Calculated properties

According to DFT-r2SCAN, Mn3Al9Si [P63/mmc] has a calculated density of 3.90 g/cm^3, a decomposition energy (negative if stable) of -19 meV per atom, a cohesive energy of 3.83 eV/atom and a density of states at the Fermi level of 0.38 per eV per atom. According to DFT-PBEsol, ordered Cd₀.₂₅Mg₀.₇₅O [Cmmm, No. 65] (remark: without LO-TO splitting) has an ω_max(Γ) of 569 cm⁻¹. According to DFT-HSE06, BiIrO₄ [P2₁/c, No. 14] has a maximum absolute local magnetic moment on Ir (atomic-sphere integration) of 0.72 μ_B and a maximum absolute local magnetic moment on O (atomic-sphere integration) of 0.23 μ_B. According to r2SCAN with HSE06 band edges, Pm on K's site in K2Ge(IO3)6 [R-3] (remark: further charges may be stable) has a PL FWHM (300 K, hole capture, initial charge 0) of 0.67 eV. At the Hartree-Fock level, ordered Mg₀.₅Cd₀.₅SiSb₀.₅As₁.₅ [P1, No. 1] shows a mean atomic volume of 26 A^3/atom. At the r2SCAN shifted to the HSE06 gap level, tetragonal ZrF₄ shows a long-wavelength refractive index of 1.60, a high-frequency relative permittivity of 2.57, a refractive index at a wavelength of 589 nm of 1.61, a long-wavelength birefringence of 0.007, a birefringence Δn at 589 nm of 0.008 and an Abbe number V_d of 74. Experiment gives ZrF4 (monoclinic, C2/c) a refractive index of 1.59 (at 589 nm, single value). At the TASK level, wurtzite-stannite Cu2ZnGeS4 [Pmn21] shows a hole effective mass (harmonic mean over directions) of 0.678 m₀. At the DFT-r2SCAN level, SrLaCuS₃ [Pnma, No. 62] shows a mean atomic volume of 22 A^3/atom.